Simulation summary

[r2SCAN+rVV10] Mn7GeN2 in Fm-3m: magnetic moment = 3.39 μB per formula unit
[r2SCAN+rVV10] NdAsO4 in P21/c, monoclinic (remark: 4f moments left out): magnetic moment = 0.00 μB per formula unit
[r²SCAN] AlCu in Cmcm, orthorhombic: magnetic moment = 0.00 μB per formula unit
[rev-vdW-DF2] Cd2Na2TeO6 in C2/m, monoclinic: magnetic moment = 0.00 μB per formula unit
[r²SCAN] AlGeTe3 in P-31m, trigonal: magnetic moment = 0.00 μB per formula unit
[r²SCAN] Sn2CdGd in P4/mmm, tetragonal: magnetic moment = 0.00 μB per formula unit
[r2SCAN+rVV10] Pd5CoFe2 in P4/mmm, tetragonal (remark: another spin order may be lower): magnetic moment = 10.37 μB per formula unit
[r²SCAN] Pt3Ti2Hf3 in P63/mcm, hexagonal: magnetic moment = 0.00 μB per formula unit
[GGA-PBEsol] Pd2TeSe in P-6m2, hexagonal: magnetic moment = 0.00 μB per formula unit
[r²SCAN] AgTi2C in P21/m, monoclinic: magnetic moment = 0.00 μB per formula unit
[r2SCAN+U] Cu16LuLa15O48 in R3, rhombohedral: magnetic moment = 0.00 μB per formula unit
[r²SCAN] CaCuGe2O6 in C2/c: magnetic moment = 0.00 μB per formula unit
[GGA-PBEsol] Cu3FeS4 in I-42m: magnetic moment = 2.67 μB per formula unit
[r2SCAN+rVV10] Sc2Te in P4/nmm, tetragonal (remark: the magnetic order is undecided): magnetic moment = 0.00 μB per formula unit
[r²SCAN] Fe4RuZr5 in P4/mmm, tetragonal (remark: other calculations of this phase find no net moment): magnetic moment = 3.15 μB per formula unit
[r²SCAN] Cr3Ti2Ge4 in Pnma, orthorhombic: magnetic moment = 0.00 μB per formula unit
[GGA-PBEsol] Fe6Co5Pt in Pmmm (remark: another spin order may be lower): magnetic moment = 25.76 μB per formula unit
[r2SCAN+rVV10] Zn2La5O2 in Ima2, orthorhombic: magnetic moment = 0.00 μB per formula unit
[r²SCAN] Bi2Rb2O5 in Pbam, orthorhombic: magnetic moment = 0.00 μB per formula unit
[r²SCAN] PbLi5 in P-3m1, trigonal: magnetic moment = 0.00 μB per formula unit
[r²SCAN] Mo2Li2Se3 in P-1, triclinic: magnetic moment = 0.00 μB per formula unit
[r²SCAN] BePt6V in Fm-3m, cubic: magnetic moment = 0.73 μB per formula unit
[GGA-PBE] alpha-FeBiO3 (remark: not the ground state): magnetic moment = 3.90 μB per formula unit
[MS-PBEl] Cr11Si5 in Pm-3m (remark: doubtful; another spin order may be lower): magnetic moment = 10.00 μB per formula unit
[GGA-PBE] Sn2Ga3Ni5 in Cmcm, orthorhombic: magnetic moment = 0.00 μB per formula unit
[r²SCAN] SnMgNa2 in P63/mmc, hexagonal: magnetic moment = 0.00 μB per formula unit
[r2SCAN+rVV10] CuH4P2O4 in P21/c, monoclinic: magnetic moment = 1.00 μB per formula unit
[r²SCAN] Au2SeS4 in P21/m: magnetic moment = 0.00 μB per formula unit
[GGA-PBEsol] Mn6AlGaN2 in Fm-3m (remark: another spin order may be lower): magnetic moment = 5.66 μB per formula unit
[BLYP] C15 TaV2 in Fd-3m: magnetic moment = 0.00 μB per formula unit
[r2SCAN+rVV10] SnLi2SiS4 in I-42m, tetragonal: magnetic moment = 0.00 μB per formula unit
[r2SCAN+rVV10] CrMnO4 in Cmmm, orthorhombic: magnetic moment = 0.00 μB per formula unit